We ran DFT-PBEsol on Ga3AlN3Sb in Amm2, orthorhombic and found that its unit-cell volume is 233.0 Å³ and its number of formula units Z is 2.
We ran DFT-r2SCAN on Zr3MnO in Pm-3m, cubic and found that its unit cell volume is 88.03 Å³, its number of formula units Z is 1 and its volume per atom is 17.61 Å³.
When PtS in F-43m, cubic is calculated with PET-OMat-S (machine-learned potential), the cell volume V (8 atoms) is 158.2 Å³.
We ran DFT-PBE on YS2 in P21/c, monoclinic and found that its conventional cell volume is 242.5 Å³ and its number of atoms in the cell is 12.
When SmZnTl in P63/mmc is calculated with DFT-r2SCAN, the unit cell volume (Z = 2) is 143.1 Å³.
We ran DFT-HSE06 on LaYBi2 in C2/m and found that its conventional cell volume (Z = 2) is 270.9 Å³.
We ran r²SCAN+U on beta-MnO2 in P42/mnm and found that its volume of the unit cell is 55.44 Å³, its number of formula units Z is 2 and its volume per atom is 9.240 Å³.
When AuAg2In in P4/mmm, tetragonal is calculated with MS0, the cell volume V is 71.29 Å³, the number of formula units Z is 1 and the volume per atom is 17.82 Å³.
When SrMn2Bi2 in P-3m1, trigonal is calculated with DFT-HSE06, the unit cell volume (5 atoms) is 153.8 Å³.
We ran PET-OMAD-S (machine-learned potential) on TiNbAl2 in P4/mmm, tetragonal and found that its cell volume V is 193.3 Å³ and its number of atoms in the cell is 12.
We ran r²SCAN+rVV10 on Ba2Bi2O7 in Imma, orthorhombic and found that its unit cell volume (Z = 4) is 715.0 Å³.
When PuAl4 in Imma, orthorhombic is calculated with DFT-r2SCAN, the cell volume V is 376.2 Å³, the number of atoms in the cell is 20 and the volume per atom is 18.81 Å³.
When AlVO4 in P63mc is calculated with SevenNet-l3i5 (machine-learned potential), the unit cell volume is 260.6 Å³, the number of formula units Z is 2 and the volume per atom is 21.72 Å³.
We ran DFT-PBEsol on KRbZrF6 in P-3m1, trigonal and found that its unit cell volume is 297.2 Å³ and its number of formula units Z is 2.
When Hf2IrPdSi2 in P21/c, monoclinic is calculated with DFT-PBEsol, the unit cell volume (Z = 4) is 374.5 Å³.
We ran DFT-PBEsol on TiO2 in P6422, hexagonal and found that its unit cell volume is 177.4 Å³ and its number of atoms in the cell is 9.